Computed values

When monoclinic Sc3Co2 in C2/m is calculated with r2SCAN, the normalized volume derivative of the magnetic moment, (V/M)(dM/dV) is 2.44 and the bulk modulus (K) is 70.6 GPa.
We ran r2SCAN on hexagonal Mn3Cu4Ge2 in P-62m and found that its normalized volume derivative of the magnetic moment, (V/M)(dM/dV) is 0.57 and its bulk modulus (K) is 113 GPa.
We ran r2SCAN on ZrFeGe2 in P4/nmm and found that its normalized volume derivative of the magnetic moment, (V/M)(dM/dV) is 0.57 and its bulk modulus (K) is 125 GPa.
We ran r2SCAN on tetragonal Ta4W3Cr in P4/mmm and found that its normalized volume derivative of the magnetic moment, (V/M)(dM/dV) is 9.11 and its bulk modulus (K) is 232 GPa.
We ran r2SCAN on orthorhombic ScMnGa2 in Cmcm and found that its normalized volume derivative of the magnetic moment, (V/M)(dM/dV) is 0.74 and its bulk modulus (K) is 89.4 GPa.
We ran r2SCAN on tetragonal RhPt6Al in P4/mmm and found that its normalized volume derivative of the magnetic moment, (V/M)(dM/dV) is 3.00 and its bulk modulus (K) is 251 GPa.
When rhombohedral YCoNi2Ga4 in R-3m is calculated with r2SCAN, the normalized volume derivative of the magnetic moment, (V/M)(dM/dV) is 1.20 and the bulk modulus (K) is 114 GPa.
When tetragonal Ti4In3Al in P4/mmm is calculated with r2SCAN, the normalized volume derivative of the magnetic moment, (V/M)(dM/dV) is 2.56 and the bulk modulus (K) is 102 GPa.
We ran r2SCAN on monoclinic FeCoSi2 in P21 and found that its normalized volume derivative of the magnetic moment, (V/M)(dM/dV) is 1.17 and its bulk modulus (K) is 233 GPa.
When orthorhombic V12CrAl3 in Pmmm is calculated with r2SCAN, the normalized volume derivative of the magnetic moment, (V/M)(dM/dV) is 3.79.
When monoclinic Mg2Ni9O13 in C2/m is calculated with r²SCAN+U, the normalized volume derivative of the magnetic moment, (V/M)(dM/dV) is 0.36 and the bulk modulus (K) is 184 GPa.
We ran r2SCAN on orthorhombic Mn2B3 in Cmcm and found that its normalized volume derivative of the magnetic moment, (V/M)(dM/dV) is 1.79 and its bulk modulus (K) is 162 GPa.
We ran r2SCAN on triclinic Fe5Co in P-1 and found that its normalized volume derivative of the magnetic moment, (V/M)(dM/dV) is 0.50 and its bulk modulus (K) is 188 GPa.
When tetragonal ScNi2Pd in P4/mmm is calculated with r2SCAN, the normalized volume derivative of the magnetic moment, (V/M)(dM/dV) is 1.32 and the bulk modulus (K) is 160 GPa.
When orthorhombic YCrSi2 in Cmcm is calculated with r2SCAN, the normalized volume derivative of the magnetic moment, (V/M)(dM/dV) is 1.22 and the bulk modulus (K) is 96.0 GPa.
When hexagonal Ti5FeSb3 in P63/mcm is calculated with r2SCAN, the normalized volume derivative of the magnetic moment, (V/M)(dM/dV) is 2.73 and the bulk modulus (K) is 119 GPa.
When orthorhombic Mn3Co2RhAs3 in Amm2 is calculated with r2SCAN, the normalized volume derivative of the magnetic moment, (V/M)(dM/dV) is 1.40 and the bulk modulus (K) is 116 GPa.
We ran r2SCAN on KCu2(SO4)2(OH)2 in C2/m and found that its normalized volume derivative of the magnetic moment, (V/M)(dM/dV) is -0.03 and its bulk modulus (K) is 36.5 GPa.
We ran r²SCAN+U on SrLa2Mn2O7 in I4/mmm and found that its normalized volume derivative of the magnetic moment, (V/M)(dM/dV) is 0.26 and its bulk modulus (K) is 157 GPa.
We ran r2SCAN on hexagonal Sm2Co7B3 in P6/mmm (remark: 4f moments left out) and found that its normalized volume derivative of the magnetic moment, (V/M)(dM/dV) is 1.28 and its bulk modulus (K) is 183 GPa.
We ran r2SCAN on CeVOTe2 in C2/m and found that its normalized volume derivative of the magnetic moment, (V/M)(dM/dV) is 0.42 and its bulk modulus (K) is 61.2 GPa.
We ran r2SCAN on Fe2Rh6B in Fm-3m and found that its normalized volume derivative of the magnetic moment, (V/M)(dM/dV) is 0.54 and its bulk modulus (K) is 238 GPa.
We ran r2SCAN on tetragonal ScZrPd2 in P4/mmm and found that its normalized volume derivative of the magnetic moment, (V/M)(dM/dV) is 1.12 and its bulk modulus (K) is 130 GPa.
We ran r2SCAN on monoclinic Y3CoSn3 in C2/m and found that its normalized volume derivative of the magnetic moment, (V/M)(dM/dV) is 0.79 and its bulk modulus (K) is 73.4 GPa.